Simulation summary

Crystal & Symmetry & System & Method & Result \\
\hline
Ca$_2$RuZnO$_6$ & I4/m, tetragonal & - & r²SCAN+D3(BJ)-ATM & energy of formation -2.1 eV/atom \\
LaCuBr4 & C2/c & - & r²SCAN+rVV10 & nearest neighbours (Cu–Br) 2.41 Å; nearest neighbours (La–Br) 2.96 Å \\
LaYZn2In2 & P-3m1 & - & DFT-r2SCAN & field gradient Vzz (Zn) 5.40 ×10²¹ V/m²; field gradient's asymmetry (Zn) 0.00; quadrupole coupling size (Zn) 15.9 MHz; highest NQR line (Zn) 4.78 MHz; field gradient Vzz (In) 6.65 ×10²¹ V/m²; field gradient's asymmetry (In) 0.00 \\
KCdAu$_3$(CN)$_6$ & P312, trigonal & - & DFT-r2SCAN & vibrational free energy (50 K) 85 meV/atom; vibrational free energy (100 K) 80 meV/atom; vibrational free energy (200 K) 62 meV/atom; vibrational free energy (298 K) 36 meV/atom; vibrational free energy (600 K) -79 meV/atom; vibrational free energy (1000 K) -285 meV/atom \\
LaAlO$_3$(10$\bar{1}$4) [R$\bar{3}$c] on InS(100) [Pnnm] & - & - & r²SCAN+rVV10 with HSE06 band edges & valence offset (film less substrate) -1.41 eV; conduction offset (film less substrate) 1.94 eV \\
SrAu$_2$Ag$_2$ & I4/mmm, tetragonal & Pd on the Ag site, on 1 of 10 sublattice sites & BEEF-vdW & substitution energy -0.3 eV \\
RbF(100) [Fm$\bar{3}$m] on ZnAs$_2$(100) [P2$_1$/c] & - & - & r²SCAN+rVV10 with HSE06 band edges & valence offset (film less substrate) -5.06 eV; conduction offset (film less substrate) 1.80 eV \\
Zn$_2$InPN$_4$ & Pmn2$_1$, orthorhombic & n-type carriers & r²SCAN + SOC & Seebeck coefficient at 900 K (doping 1e+18 per cm³) -471 μV/K; Seebeck coefficient at 900 K (doping 1e+19 per cm³) -276 μV/K; Seebeck coefficient at 900 K (doping 1e+20 per cm³) -112 μV/K \\
Ga2Se2S & Cc & - & r²SCAN shifted to the HSE06 gap & calculated onset above band gap 0.15 eV; onset of direct absorption at 10 per μm 3.49 eV; direct absorption at 589 nm 0.00 per μm; efficiency of an ideal solar cell 0.5 μm thick by direct absorption 14.5 % \\
Ba$_2$VCl$_6$ & P2$_1$/c, monoclinic & - & r²SCAN+U+rVV10 & Neel temperature 1.0 K; mean field temperature 1.4 K; Curie Weiss temperature -1.2 K; magnon bandwidth 0.36 meV; fastest magnon speed 0.19 km/s; slowest magnon speed 0.06 km/s \\
Ni$_4$AsTe$_7$ & P3m1, trigonal & - & DFT-r2SCAN & net moment 0.0 μB/atom \\
MgHf3Pd12 & P4/mmm & - & DFT-r2SCAN & calculated band gap with spin-orbit coupling 0.00 eV \\